Calculated properties

r2SCAN+rVV10 run on hexagonal Zn(0001)/cubic LaMg2(111) finished: interfacial work of separation = 1.79 J m⁻², minimum atom–atom distance between film and substrate = 2.82 Å, work function of the film minus that of the substrate = 1.25 eV
r2SCAN+U run on orthorhombic Ni(O2)F (C2221) finished: mean onsite force constant of the nickel atoms = 223 N/m, mean onsite force constant of the oxygen atoms = 281 N/m, mean onsite force constant of the fluorine atoms = 155 N/m
HSE06 run on monoclinic CaHgSiO4·H2O (Cc) finished: theoretical bandgap = 3.8 eV
r²SCAN run on cubic TaNiGa (F-43m) finished: conduction-band effective mass = 0.47 m₀
r²SCAN run on hexagonal GdPd2Ga3 (P6/mmm) finished: density of states within about 0.2 eV of the Fermi energy = 0.358 states/eV per atom, DOS spin polarization near EF = -7.44 %, highest spin magnetic moment among all atomic sites = 6.833 μ_B
r²SCAN run on rhombohedral Ba4ZrTi3O12 (R-3m) (remark: has imaginary modes) finished: frequency of the most unstable phonon mode = -21 1/cm, largest phonon frequency in the Brillouin zone = 833 1/cm
r2SCAN with HSE06 band edges run on orthorhombic WO3 (Pbcn), H at an interstitial site (H_i), Δμ at the growth limit of lowest defect ΔHf finished: defect formation enthalpy with the Fermi energy at midgap = -1.04 eV
r2SCAN+rVV10 run on orthorhombic Rb2HfSe3 (Cmcm), neutral missing Se atom (V_Se) finished: vacancy-induced change in total magnetic moment = 0.00 μ_B
HSE06 run on BaSe (Pm-3m), (211) surface, ending in BaSe over BaSe, from the bulk band edges finished: E_vac − E_VBM = 4.4 eV; vs observed: BaSe (cubic, Fm-3m): surface ionisation energy = 4.7 eV (298 K, photoelectric threshold)
r²SCAN run on amorphous Ni50B34W10Ta6 (remark: a learned potential made the glass) finished: harmonic heat capacity at 500 K = 0.369 J/g·K, harmonic heat capacity at 600 K = 0.378 J/g·K
r²SCAN run on (210) monoclinic Zn5Ga12O2N14 surface (Pm) finished: surface formation energy = 1.6 J m⁻²
HSE06 + SOC run on (UO2)2(C2O4)(OH)2·2H2O (P-1), electrons (remark: The electrons are so heavy that they may hop rather than move in bands, which the calculation assumes) finished: Seebeck coefficient at 900 K and a carrier concentration of 1e+18 cm⁻³ = -865 μV/K, Seebeck coefficient at 900 K and a carrier concentration of 1e+19 cm⁻³ = -666 μV/K, Seebeck coefficient at 900 K and a carrier concentration of 1e+20 cm⁻³ = -468 μV/K, Seebeck coefficient at 900 K and a carrier concentration of 1e+21 cm⁻³ = -267 μV/K
r2SCAN+rVV10 with HSE06 band edges run on RuAl(110) coating on 4H-structured SiC(10−10) finished: n-type Schottky barrier = 1.80 eV
HISS run on trigonal In2PAs (P3m1) finished: average volume per atom = 27 Å³ per atom
a dielectric-dependent hybrid + SOC run on β-Al1.25In0.25Ga0.5O3/β-Ga1.5Al0.5O3 heterojunction on a (001) β-Ga2O3 substrate finished: CBO (second layer − the first layer) = -0.285 eV, theoretical band gap of the first layer = 5.92 eV, theoretical band gap of the second layer = 5.39 eV
r²SCAN run on monoclinic HfTi4Ru (C2/m) finished: bare intraband plasma frequency ħω_p = 2.82 eV, minimum unscreened ħω_p over polarizations = 2.54 eV, lowest plasmon energy = 9.65 eV, opaque-surface solar absorptance α_sol = 42 %, visible light transmittance of a 10 nm film = 16 %, energy width ΔE of the hyperbolic window = 0.00 eV